Simulation summary

As measured, Ca3Cr2Si3O12 (Ia-3d) has a formation enthalpy of -6034.6 kJ/mol (uvarovite, 298 K). At the r²SCAN level, uvarovite garnet Ca3Cr2Si3O12 shows a formation energy per atom of -3.10 eV atom⁻¹.

According to r²SCAN, Zr6SnN [R-3] has a formation energy per atom of -0.68 eV atom⁻¹.